First-principles data

Q: What does MACE-MPA-0 (machine-learned potential) give for Mn2Ir5Rh5 (space group Pmmm) (superlattice period 1 + 1)?
A: The average volume per atom is 14 A^3/atom.

Task: estimate the SevenNet-0 (machine-learned potential) result for Ta3Co2Rh3 (space group Cmmm).
Answer: average volume per atom 15 A^3/atom

Task: estimate the SevenNet-l3i5 (machine-learned potential) result for TiNb2Mn3 (space group P4/mmm) (uniaxial [100] strain of -1%).
Answer: average volume per atom 14 A^3/atom

Task: estimate the r2SCAN+D3(BJ) result for Hf3SSe4Te (space group P3m1).
Answer: average volume per atom 26 A^3/atom

Task: estimate the TM result for Bi2ScAlO6 (space group R3).
Answer: average volume per atom 12 A^3/atom

Q: What does r2SCAN give for AuIr5S8 (space group F-43m)?
A: The average volume per atom is 18 A^3/atom.

Task: estimate the r2SCAN result for TaGaC (space group Ama2).
Answer: average volume per atom 14 A^3/atom

Task: estimate the r2SCAN result for Sc4N2Se3 (space group C2/m).
Answer: average volume per atom 19 A^3/atom